First-principles data

With r2SCAN meta-GGA, we obtain for IrSiAs₃ in Pc, No. 7 a total magnetic moment per formula unit of 0.00 μB.
Calculations on triclinic CuWO4 in P-1 with BLYP (remark: doubtful: the run may have ended in a false, metastable or unconverged electronic or spin state) yield a magnetic moment per formula unit of 0.00 μB.
Calculations on Fe₅Si in P4/mmm, No. 123 with r2SCAN+rVV10 yield a magnetic moment per formula unit of 12.24 μB.
With DFT-LDA, we obtain for Co₂Cu₅Al in Pmm2, No. 25 (remark: another spin order may be lower) a magnetic moment of 1.76 μB/formula unit.